compound  symmetry  case  functional  remark  result
NaY(PO4)F  C2/m  Cr on Y's site  r2SCAN with HSE06 band edges  further charges may be stable  no. of unpaired e⁻ (charge +1) 2; no. of unpaired e⁻ (charge 0) 3; no. of unpaired e⁻ (charge -1) 4; no. of unpaired e⁻ (charge -2) 5; no. of unpaired e⁻ (charge -3) 4
Li3 Na1 O4 Si1  I41/a  N incorporated on the O sublattice, 16f site at (0.05, 0.42, 0.7)  r2SCAN with HSE06 band edges  -  no. of unpaired e⁻ (charge +1) 2; no. of unpaired e⁻ (charge 0) 1; no. of unpaired e⁻ (charge -1) 0.00